{"compound": "monoclinic Au2CdGeSe3Te", "space_group": "Cm, #8", "method": "PET-MAD-S 1.6 (machine-learned potential)", "conventional cell volume (16 atoms) [Å³]": 427.4}
{"compound": "orthorhombic Zr3TiNb2Ge4", "space_group": "Amm2, #38", "method": "PET-OMat-S (machine-learned potential)", "conventional cell volume (20 atoms) [Å³]": 363.2, "volume per atom [Å³]": 18.16}
{"compound": "tetragonal CO2", "space_group": "I-4m2, #119", "method": "PET-OMAD-S (machine-learned potential)", "conventional cell volume (Z = 8) [Å³]": 192.9}
{"compound": "monoclinic LaY3Au4Ge4", "space_group": "C2/m, #12", "method": "PBEsol", "unit cell volume [Å³]": 511.0, "number of atoms in the cell": 24, "volume per atom [Å³]": 21.29}
{"compound": "tetragonal Rb2NpO4", "space_group": "I4/mmm, #139", "method": "r²SCAN+U", "cell volume V (14 atoms) [Å³]": 261.0, "volume per atom [Å³]": 18.64}
{"compound": "rock-salt GaAs", "space_group": "Fm-3m, #225", "method": "r²SCAN+D3(BJ)", "volume of the conventional unit cell (Z = 4) [Å³]": 148.8, "volume per atom [Å³]": 18.60}
{"compound": "orthorhombic TaIrSi", "space_group": "Pnma, #62", "method": "r²SCAN+rVV10", "volume of the unit cell (12 atoms) [Å³]": 174.8}
{"compound": "Zr4Fe7Si", "space_group": "Pnnm", "method": "r2SCAN", "volume of the unit cell (24 atoms) [Å³]": 357.6}
{"compound": "rhombohedral Y2Rh3Ge", "space_group": "R-3m, #166", "method": "optB88-vdW", "unit cell volume (hexagonal axes) [Å³]": 321.5, "number of atoms in the cell": 18}
{"compound": "tetragonal SrTiPt2Ga", "space_group": "I-4m2, #119", "method": "r2SCAN", "unit cell volume (Z = 2) [Å³]": 201.0, "volume per atom [Å³]": 20.10}
{"compound": "Fe2CoNi", "space_group": "Cmmm", "method": "PBEsol", "volume of the unit cell (8 atoms) [Å³]": 86.50}
{"compound": "rhombohedral Zr3TiZn8", "space_group": "R3m, #160", "method": "r2SCAN", "volume of the unit cell (hexagonal axes) [Å³]": 581.4, "number of formula units Z": 3}
{"compound": "cubic Ru", "space_group": "Im-3m, #229", "method": "LDA", "cell volume [Å³]": 26.98, "number of atoms in the cell": 2, "volume per atom [Å³]": 13.49}
{"compound": "monoclinic TeSe2", "space_group": "C2, #5", "method": "HSE06+D3(BJ)", "unit-cell volume [Å³]": 160.1, "number of atoms in the cell": 6, "volume per atom [Å³]": 26.69}
{"compound": "rhombohedral K2PbSnCl6", "space_group": "R3, #146", "method": "r²SCAN+rVV10+SOC", "cell volume V (hexagonal axes) [Å³]": 941.1, "number of formula units Z": 3}
{"compound": "Ge2Sb2Te5", "space_group": "P1", "method": "PET-OMAD-S (machine-learned potential)", "volume of the conventional unit cell [Å³]": 268.7, "number of formula units Z": 1}
{"compound": "orthorhombic CoB", "space_group": "Pnma, #62", "method": "PBE", "volume of the conventional unit cell (8 atoms) [Å³]": 64.96}
{"compound": "monoclinic AuSi2P3", "space_group": "Cc, #9", "method": "r²SCAN+rVV10", "cell volume (24 atoms) [Å³]": 454.3}
{"compound": "Ta2NiS5", "space_group": "Cmcm", "method": "r²SCAN+D3", "unit-cell volume (Z = 4) [Å³]": 625.9, "volume per atom [Å³]": 19.56}
{"compound": "orthorhombic CdHgSe2", "space_group": "Pmn2_1, #31", "method": "r²SCAN+D3(BJ)", "unit cell volume [Å³]": 230.7, "number of atoms in the cell": 8}
{"compound": "tetragonal OsInGa2", "space_group": "P4_2/mnm, #136", "method": "PBE", "unit cell volume [Å³]": 315.5, "number of formula units Z": 4}
{"compound": "tetragonal CdIn2S4", "space_group": "P-42m, #111", "method": "PET-OMat-S (machine-learned potential)", "cell volume (7 atoms) [Å³]": 187.8}
{"compound": "cubic Li23Gd6C", "space_group": "Fm-3m, #225", "method": "PBE+U", "cell volume [Å³]": 2699, "number of formula units Z": 4}
{"compound": "orthorhombic Sr3InAlSn2", "space_group": "Imm2, #44", "method": "r2SCAN", "unit cell volume (Z = 2) [Å³]": 461.7, "volume per atom [Å³]": 32.98}